First-principles data

La₈Rh₃Au₃N (R3̄m)
functional: DFT-r2SCAN
remark: metallic, and in good metals electrons carry most of the heat
B/G ratio: 3.07
longitudinal sound velocity: 3.32 km s⁻¹
speed of sound (transverse waves): 1.58 km s⁻¹
average sound velocity: 1.78 km s⁻¹
Debye temperature: 173 K
minimum lattice thermal conductivity κ_min: 0.39 W m⁻¹ K⁻¹